monoclinic PuHfCl6 (plutonium hafnium chloride) [C2/m] by r²SCAN+rVV10 => spin polarisation of current 100 %
triclinic KAg2CuCl6 (potassium silver copper chloride) [P1] by r²SCAN+U+rVV10 => spin polarisation of current 0.0 %
tetragonal Sr2CoScPO3 [P4/nmm] by r²SCAN => spin polarisation of current 45 %
orthorhombic Pa2NHSe2 [Ibam] by r²SCAN => spin polarisation of current 50 %
CsPb2MnBr8 [P-1] by r²SCAN+U+rVV10 => spin polarisation of current 100 %
monoclinic Ag4MgF7 (silver magnesium fluoride) [C2/m] by r²SCAN => spin polarisation of current -96 %